ErNiO3 in P21/c was studied in r²SCAN+U, where its volume of the conventional unit cell equals 207.4 Å³ and its number of atoms in the cell equals 20.
Within PET-OMat-S (machine-learned potential), Mg2Pt2Ga in C2/m is found to have a volume of the conventional unit cell of 177.7 Å³ and a number of formula units Z of 2.
Within PET-OMat-S (machine-learned potential), marcasite FeTe2 in Pnnm is found to have a volume of the conventional unit cell (6 atoms) of 127.6 Å³.
KNaTeBr6 in P312, trigonal was studied in r2SCAN, where its volume of the conventional unit cell equals 329.5 Å³ and its number of formula units Z equals 1.
Within LAK, WTiSiGe3 in Amm2, orthorhombic is found to have a volume of the conventional unit cell of 182.6 Å³ and a number of formula units Z of 2.
Ti2AlC MAX phase was studied in MACE-MPA-0 (machine-learned potential), where its volume of the conventional unit cell (8 atoms) equals 110.8 Å³.
SrIr2Ge2 in I4/mmm, tetragonal was studied in PET-OMAD-S (machine-learned potential), where its volume of the conventional unit cell equals 185.8 Å³ and its number of atoms in the cell equals 10.
Within r2SCAN, TiMo in Pm-3m, cubic is found to have a volume of the conventional unit cell of 31.34 Å³ and a number of atoms in the cell of 2.
HgIn4Sb4Se in R3m was studied in PET-OMat-S (machine-learned potential), where its volume of the conventional unit cell (hexagonal axes) equals 1067 Å³ and its number of formula units Z equals 3.
Within r2SCAN, MnIrSn in F-43m is found to have a volume of the conventional unit cell (Z = 4) of 231.6 Å³ and a volume per atom of 19.30 Å³.
Within r2SCAN, KFeP2S7 in C2 is found to have a volume of the conventional unit cell of 533.7 Å³ and a number of atoms in the cell of 22.
Ti2P in P-62m was studied in revTPSS, where its volume of the conventional unit cell (9 atoms) equals 130.3 Å³ and its volume per atom equals 14.48 Å³.